First-principles data

formula & space group & case & theory & remark & Sc–host binding energy for a single guest atom [eV] \\
\hline
W₄Gd₂O₁₅ & P2₁/c, No. 14 & Sc interstitial defect & r²SCAN & with the framework broken & 1.68 \\